DFT results

Calculations on strontium on the samarium site in double perovskite Sr2SmSbO6 (growth conditions giving the lowest defect formation energy) with r²SCAN with HSE06 band edges yield a formation energy with Fermi level in mid gap of -0.44 eV. With r²SCAN with HSE06 band edges, we obtain for a hydrogen interstitial in IrP2 (iridium diphosphide) (P2_1/c) (growth conditions giving the lowest defect formation energy) (remark: further charges may be stable) a formation energy with Fermi level in mid gap of 1.80 eV.